Computed values

compound	space group	functional	result
Li₂Mn₂S₃O₁₂	C2/c	r²SCAN+U	electric field gradient (EFG) V_zz at lithium nuclei -0.064 ×10²¹ V/m²; EFG asymmetry parameter η at the Li site 1; magnitude of the Li quadrupole coupling constant 0.062 MHz; highest-frequency Li NQR line 0.036 MHz; electric field gradient (EFG) V_zz at manganese nuclei -1.61 ×10²¹ V/m²; EFG asymmetry parameter η at the Mn site 0.79
BeMgTe₂	P4̄m2	r²SCAN+rVV10	electric field gradient (EFG) V_zz at magnesium nuclei -0.88 ×10²¹ V/m²; EFG asymmetry parameter η at the Mg site 0.00; magnitude of the Mg quadrupole coupling constant 4.25 MHz; highest-frequency Mg NQR line 1.27 MHz; electric field gradient (EFG) V_zz at beryllium nuclei 0.084 ×10²¹ V/m²; EFG asymmetry parameter η at the Be site 0.00
Tl6PaCl12	R-3	r²SCAN+rVV10	electric field gradient (EFG) V_zz at thallium nuclei 9.31 ×10²¹ V/m²; EFG asymmetry parameter η at the Tl site 0.41
YZrPd4Al2	P-6m2	DFT-r2SCAN	electric field gradient (EFG) V_zz at yttrium nuclei -5.85 ×10²¹ V/m²; EFG asymmetry parameter η at the Y site 0.00; electric field gradient (EFG) V_zz at zirconium nuclei -7.02 ×10²¹ V/m²; EFG asymmetry parameter η at the Zr site 0.00; magnitude of the Zr quadrupole coupling constant 29.9 MHz; highest-frequency Zr NQR line 8.96 MHz
InAuZr₂	P4/mmm	DFT-r2SCAN	electric field gradient (EFG) V_zz at zirconium nuclei 2.95 ×10²¹ V/m²; EFG asymmetry parameter η at the Zr site 0.00; magnitude of the Zr quadrupole coupling constant 12.6 MHz; highest-frequency Zr NQR line 3.77 MHz; electric field gradient (EFG) V_zz at indium nuclei -14.3 ×10²¹ V/m²; EFG asymmetry parameter η at the In site 0.00
ScGe	I4₁/amd	DFT-r2SCAN	electric field gradient (EFG) V_zz at scandium nuclei -0.25 ×10²¹ V/m²; EFG asymmetry parameter η at the Sc site 0.92; magnitude of the Sc quadrupole coupling constant 1.34 MHz; highest-frequency Sc NQR line 0.261 MHz; electric field gradient (EFG) V_zz at germanium nuclei -9.43 ×10²¹ V/m²; EFG asymmetry parameter η at the Ge site 0.03
AuSbO₃	C2/m	DFT-r2SCAN	electric field gradient (EFG) V_zz at antimony nuclei 8.34 ×10²¹ V/m²; EFG asymmetry parameter η at the Sb site 0.79; magnitude of the Sb quadrupole coupling constant 110 MHz; highest-frequency Sb NQR line 30.0 MHz
HfAgKCl₆	P3̄1c	r²SCAN+rVV10	electric field gradient (EFG) V_zz at potassium nuclei -0.047 ×10²¹ V/m²; EFG asymmetry parameter η at the K site 0.00; magnitude of the K quadrupole coupling constant 0.069 MHz; highest-frequency K NQR line 0.034 MHz; electric field gradient (EFG) V_zz at silver nuclei 1.66 ×10²¹ V/m²; EFG asymmetry parameter η at the Ag site 0.00
LaTiBi3	Pbcm	r²SCAN+rVV10	electric field gradient (EFG) V_zz at lanthanum nuclei -4.13 ×10²¹ V/m²; EFG asymmetry parameter η at the La site 0.68; magnitude of the La quadrupole coupling constant 20.6 MHz; highest-frequency La NQR line 4.20 MHz; electric field gradient (EFG) V_zz at titanium nuclei -3.31 ×10²¹ V/m²; EFG asymmetry parameter η at the Ti site 0.21
Be₂Tl₃NaF₈	P3̄m1	DFT-r2SCAN	electric field gradient (EFG) V_zz at sodium nuclei -0.186 ×10²¹ V/m²; EFG asymmetry parameter η at the Na site 0.00; magnitude of the Na quadrupole coupling constant 0.468 MHz; highest-frequency Na NQR line 0.234 MHz; electric field gradient (EFG) V_zz at beryllium nuclei -0.144 ×10²¹ V/m²; EFG asymmetry parameter η at the Be site 0.00
Zn₃Mg₃Sr	P6₃/m	DFT-r2SCAN	electric field gradient (EFG) V_zz at strontium nuclei -1.59 ×10²¹ V/m²; EFG asymmetry parameter η at the Sr site 0.00; magnitude of the Sr quadrupole coupling constant 11.7 MHz; highest-frequency Sr NQR line 1.95 MHz; electric field gradient (EFG) V_zz at magnesium nuclei 0.41 ×10²¹ V/m²; EFG asymmetry parameter η at the Mg site 0.14
Sn₃Au₄AgBa₂	P4̄m2	DFT-r2SCAN	electric field gradient (EFG) V_zz at barium nuclei -1.71 ×10²¹ V/m²; EFG asymmetry parameter η at the Ba site 0.36; magnitude of the Ba quadrupole coupling constant 9.75 MHz; highest-frequency Ba NQR line 4.98 MHz; electric field gradient (EFG) V_zz at silver nuclei 7.73 ×10²¹ V/m²; EFG asymmetry parameter η at the Ag site 0.00
AlIr₄Ca₂Si₃	P4̄m2	DFT-r2SCAN	electric field gradient (EFG) V_zz at calcium nuclei 1.23 ×10²¹ V/m²; EFG asymmetry parameter η at the Ca site 0.11; magnitude of the Ca quadrupole coupling constant 1.22 MHz; highest-frequency Ca NQR line 0.260 MHz; electric field gradient (EFG) V_zz at aluminum nuclei -0.66 ×10²¹ V/m²; EFG asymmetry parameter η at the Al site 0.00
CrMnNaF₆	P321	r²SCAN+U	electric field gradient (EFG) V_zz at sodium nuclei -0.29 ×10²¹ V/m²; EFG asymmetry parameter η at the Na site 0.51; magnitude of the Na quadrupole coupling constant 0.721 MHz; highest-frequency Na NQR line 0.376 MHz; electric field gradient (EFG) V_zz at manganese nuclei -1.12 ×10²¹ V/m²; EFG asymmetry parameter η at the Mn site 0.59
Zn₄YbCa	Imm2	DFT-r2SCAN	electric field gradient (EFG) V_zz at calcium nuclei -1.06 ×10²¹ V/m²; EFG asymmetry parameter η at the Ca site 0.92; magnitude of the Ca quadrupole coupling constant 1.05 MHz; highest-frequency Ca NQR line 0.204 MHz
ZnCu₈La₃	P3m1	DFT-r2SCAN	electric field gradient (EFG) V_zz at zinc nuclei -0.47 ×10²¹ V/m²; EFG asymmetry parameter η at the Zn site 0.00; magnitude of the Zn quadrupole coupling constant 1.39 MHz; highest-frequency Zn NQR line 0.417 MHz
CuYSrTe₂S	Cmcm	r²SCAN+rVV10	electric field gradient (EFG) V_zz at sulfur nuclei 5.54 ×10²¹ V/m²; EFG asymmetry parameter η at the S site 0.46; magnitude of the S quadrupole coupling constant 9.30 MHz; highest-frequency S NQR line 4.81 MHz
AcLiFr₂Br₆	Fm3̄m	r²SCAN+rVV10	electric field gradient (EFG) V_zz at francium nuclei 0.00 ×10²¹ V/m²; electric field gradient (EFG) V_zz at lithium nuclei 0.00 ×10²¹ V/m²; electric field gradient (EFG) V_zz at actinium nuclei 0.00 ×10²¹ V/m²; electric field gradient (EFG) V_zz at bromine nuclei 5.21 ×10²¹ V/m²; EFG asymmetry parameter η at the Br site 0.00; magnitude of the Br quadrupole coupling constant 38.9 MHz
AuCuPdMg₃Y₃	P6̄	DFT-r2SCAN	electric field gradient (EFG) V_zz at palladium nuclei 9.36 ×10²¹ V/m²; EFG asymmetry parameter η at the Pd site 0.00; magnitude of the Pd quadrupole coupling constant 149 MHz; highest-frequency Pd NQR line 44.8 MHz; electric field gradient (EFG) V_zz at copper nuclei 0.68 ×10²¹ V/m²; EFG asymmetry parameter η at the Cu site 0.00
Y3Rh4As4	Immm	DFT-r2SCAN	electric field gradient (EFG) V_zz at rhodium nuclei 4.27 ×10²¹ V/m²; EFG asymmetry parameter η at the Rh site 0.90
Ag4PbCl6	Cm	r²SCAN+rVV10	electric field gradient (EFG) V_zz at lead nuclei 3.48 ×10²¹ V/m²; EFG asymmetry parameter η at the Pb site 0.40
K2BaPa2O7	I4/mmm	DFT-r2SCAN	electric field gradient (EFG) V_zz at potassium nuclei -1.54 ×10²¹ V/m²; EFG asymmetry parameter η at the K site 0.00; magnitude of the K quadrupole coupling constant 2.24 MHz; highest-frequency K NQR line 1.12 MHz; electric field gradient (EFG) V_zz at barium nuclei -0.77 ×10²¹ V/m²; EFG asymmetry parameter η at the Ba site 0.00
NH₄InI₃	Pmm2	r²SCAN+rVV10	electric field gradient (EFG) V_zz at nitrogen nuclei -0.59 ×10²¹ V/m²; EFG asymmetry parameter η at the N site 0.93; magnitude of the N quadrupole coupling constant 0.291 MHz; highest-frequency N NQR line 0.286 MHz; electric field gradient (EFG) V_zz at indium nuclei 2.45 ×10²¹ V/m²; EFG asymmetry parameter η at the In site 0.15
ZnRu₃Hf₄	Pmmm	DFT-r2SCAN	electric field gradient (EFG) V_zz at zinc nuclei -1.97 ×10²¹ V/m²; EFG asymmetry parameter η at the Zn site 0.07; magnitude of the Zn quadrupole coupling constant 5.82 MHz; highest-frequency Zn NQR line 1.74 MHz